Calculated properties

According to DFT (r2SCAN), ZnCdY (P-62m, #189) has a real permittivity ε′ at 633 nm of -0.28 and an imaginary part of the relative permittivity at 633 nm of 23. At the hybrid DFT (HSE06) level, FeRh4La2As3 (P-4m2, #115) (remark: doubtful) shows a near-EF spin polarization of -32.62 % and a largest local spin magnetic moment μ_spin of 3.303 μB. According to PET-OMAD-S (machine-learned potential), BiSnCu (F-43m, #216) (under 3 GPa pressure) has a frequency of the lowest Γ-point optical mode (negative values denote imaginary frequencies) of 98.51 1/cm. At the r2SCAN+rVV10 level, GaSF (P3m1, #156) shows a bulk elastic modulus of 39 GPa.